According to r2SCAN, against HSE06's band edges, As on Se's site in AgBSe2 (space group I-42d) has a defect's acceptor level, above the valence-band top of 0.94 eV and a defect's deepest level, from the nearer band edge of 0.94 eV.
At the r²SCAN level, La3Ga4Cl (space group I4/mcm) shows a states at the Fermi level per eV per atom of its element (La 5d) of 0.45, a states at the Fermi level per eV per atom of its element (La 4f) of 0.085, a states at the Fermi level per eV per atom of its element (Ga 4s) of 0.010, a states at the Fermi level per eV per atom of its element (Ga 4p) of 0.16 and a states at the Fermi level per eV per atom of its element (Cl 3p) of 0.025.
At the r2SCAN+rVV10 with HSE06 band edges level, cubic C(111) on a CrGeTe3(0001) substrate shows a valence offset (film less substrate) of -1.51 eV.
At the r²SCAN level, Hg2ZnO2(SeO4) (space group P-1) shows a formation energy of -0.81 eV/atom.
According to r2SCAN+rVV10, Cu(100) deposited on TaON(100) has a shortest distance across of 2.02 Å and an interface dipole of -0.564 eV.
At the the study of doping limits (r2SCAN+rVV10, against HSE06's band edges) level, BaCa2(CO3)2F2 (space group Cmcm) shows a n-type doping limit below the conduction-band bottom of 1.76 eV.
According to r²SCAN, the Ni3Sn2Sb2(010) surface (space group Cm) (t_film = 6.0 Å) has a work function of 4.54 eV.
According to BLYP+D3, BaInP (space group P3m1) has an electron effective mass of 0.54 m_e.
At the r²SCAN level, AgCuGa (space group P-6m2) shows a lattice constant a of 4.285 Å and a lattice constant c of 2.798 Å.
According to r²SCAN, HfCuP2 (space group P4/nmm) has a states at the Fermi level of 0.30 per eV per atom.
According to r²SCAN, Sc2MgHf (space group R3m) has a magnetic moment of 0.00 μB/atom.
According to r²SCAN, TaV5Sn2 (space group P-4m2) has a volume of 16.1 Å³/atom.